Within r2SCAN meta-GGA, the pyrochlore Y2Mn2O7(110) surface (on: anion) is found to have a ΔE_H* (anion site) of -1.99 eV.